Simulation summary

HSE06 hybrid DFT run on Ba3In2Se6 (C2/c) finished: calculated minimum vertical gap between the valence and conduction bands = 2.79 eV, calculated band-gap energy (incl. SOC) = 2.70 eV
r2SCAN meta-GGA run on PbNa₂O₂ (Pbcn, No. 60) finished: formation energy from the elements = -1.45 eV/atom
r2SCAN+rVV10 run on Ta₂TiO₇ (P1̄, No. 2) finished: calculated minimum vertical gap between the valence and conduction bands = 3.26 eV
r2SCAN meta-GGA run on Ni₃CaP₂ (C2/m, No. 12) finished: electric field gradient (EFG) Vzz at calcium nuclei = -1.09 ×10²¹ V/m², quadrupole asymmetry parameter for calcium = 0.15, Ca NQCC (absolute value) = 1.07 MHz, highest zero-field quadrupole resonance frequency of the Ca nuclei = 0.229 MHz
DFT (PBEsol) run on NiPd₂Si₄ (C2/m, No. 12), -0.8% [100] uniaxial strain (remark: doubtful: it relaxed to a cell whose proportions differ from the given one's by over 8%) finished: atomic volume = 14.6 A^3/atom
r2SCAN+rVV10 run on Ta₂Sn₃O₆ (P6₃/mcm, No. 193) finished: mass density = 7.40 g cm⁻³, energy above the lowest-energy combination of other phases = 174 meV atom⁻¹, E_coh = 6.13 eV/atom, DOS(EF) = 0.17 per eV per atom
r2SCAN meta-GGA run on Fe₇Nb₆ μ phase finished: magnetization M = 1.12 μ_B/atom
r2SCAN meta-GGA run on BiAuAg (F4̄3m, No. 216) finished: density of states at the Fermi level = 0.32 per eV per atom
r2SCAN+rVV10 and r2SCAN run on InCuSiSe₄ (I4̄, No. 82) finished: Raman shift Δν̃ of the most intense peak = 179 cm-1, area percentage of the strongest Raman peak = 52, Raman efficiency (strongest line) = 7300 ×10⁻⁹ per cm per sr, Raman efficiency (total) = 14000 ×10⁻⁹ per cm per sr, mean ε∞ = 7.55
r2SCAN meta-GGA run on SnPdSr (Pnma, No. 62) finished: ε″ (interband, 3 eV) = 10, ε″ (interband, 5 eV) = 5.5
r2SCAN meta-GGA run on Sc₆As₂PSe₃ (C2/m, No. 12) finished: atomic volume = 20.2 A^3/atom
r2SCAN meta-GGA run on LaNiIrSn2 (P4/nmm) finished: shear modulus of elasticity = 53.9 GPa, Young's modulus (Y) = 140 GPa, Poisson's ratio σ = 0.30, mass density = 10 g cm⁻³, modulus of hydrostatic compression = 118 GPa, universal elastic anisotropy index = 0.08
r2SCAN meta-GGA run on Sc₄Sb₂AsTe (Cmmm, No. 65) finished: lowest optical-branch frequency at the BZ center (negative for an imaginary mode) = 77.72 cm-1
r2SCAN meta-GGA run on Mo₃W (P2/m, No. 10) finished: plasma frequency = 8.1 eV, Fermi velocity vF (rms) = 0.89 ×10⁶ m/s, D(EF) including both spins = 0.50 per eV per atom, λ = 0.37, electron–phonon transport coupling constant λtr = 0.35, phonon energy ħω where cumulative λtr(ω) reaches λtr/2 = 23 meV
DFT (PBEsol) run on SnZnMnSe₄ (Imma, No. 74), Sn_Se× (next to 2 Mn, 1 Sn and 1 Zn), vs. pure elements, 28 atoms/cell finished: energy of formation = 1.27 eV
rev-vdW-DF2 run on SnRe₂S₆ (P3m1, No. 156) finished: DOS near EF (about ±0.2 eV) = 0.490 states/eV per atom